DFT results

Q: What does r²SCAN+rVV10 give for monoclinic AgCa2Sb2 (space group C2/m, No. 12)?
A: The mean Bader charge (Ca) is 1.40 e, the mean Bader charge (Ag) is -0.41 e and the mean Bader charge (Sb) is -1.19 e.

Q: What does r²SCAN give for Co4Ir3 (space group Immm)?
A: The mean Bader charge (Co) is 0.41 e and the mean Bader charge (Ir) is -0.54 e.

Task: estimate the r²SCAN result for monoclinic In3N3Ta2Zr4 (space group C2/c, No. 15).
Answer: mean Bader charge (Zr) 1.49 e, mean Bader charge (Ta) 0.98 e, mean Bader charge (In) -0.73 e and mean Bader charge (N) -1.92 e

Task: estimate the r²SCAN result for trigonal CuKO8Re2 (space group P-3, No. 147).
Answer: mean Bader charge (K) 0.90 e, mean Bader charge (Cu) 1.08 e, mean Bader charge (Re) 2.86 e and mean Bader charge (O) -0.96 e

Q: What does r²SCAN give for orthorhombic HfMg2Pd3 (space group Cmmm, No. 65)?
A: The mean Bader charge (Mg) is 1.58 e, the mean Bader charge (Hf) is 1.72 e and the mean Bader charge (Pd) is -1.62 e.

Q: What does r²SCAN give for monoclinic GeRh2Si (space group P21/m, No. 11)?
A: The mean Bader charge (Rh) is -0.62 e, the mean Bader charge (Ge) is 0.37 e and the mean Bader charge (Si) is 0.87 e.

Q: What does r²SCAN+rVV10 give for monoclinic C8H8N2O4S2 (space group P21/c, No. 14)?
A: The mean Bader charge (C) is 0.74 e, the mean Bader charge (H) is 0.11 e, the mean Bader charge (O) is -1.16 e, the mean Bader charge (N) is -1.31 e and the mean Bader charge (S) is 0.20 e.

Q: What does r²SCAN give for tetragonal Ca2In2NSr2 (space group I41/amd, No. 141)?
A: The mean Bader charge (Sr) is 1.27 e, the mean Bader charge (Ca) is 1.35 e, the mean Bader charge (In) is -1.57 e and the mean Bader charge (N) is -2.08 e.

Q: What does r²SCAN give for orthorhombic CaGaIr (space group Pnma, No. 62)?
A: The mean Bader charge (Ca) is 1.37 e, the mean Bader charge (Ir) is -1.58 e and the mean Bader charge (Ga) is 0.21 e.

Task: estimate the r²SCAN result for TlSrAlF6 (space group Imma).
Answer: mean Bader charge (Tl) 0.91 e, mean Bader charge (Sr) 1.73 e, mean Bader charge (Al) 2.64 e and mean Bader charge (F) -0.88 e

Q: What does r²SCAN+U give for InNpCl5 (space group C2/c)?
A: The mean Bader charge (In) is 0.87 e, the mean Bader charge (Np) is 2.35 e and the mean Bader charge (Cl) is -0.64 e.

Task: estimate the r²SCAN+rVV10 result for Cs2BiBr5 (space group Pnma).
Answer: mean Bader charge (Cs) 0.84 e, mean Bader charge (Bi) 1.54 e and mean Bader charge (Br) -0.64 e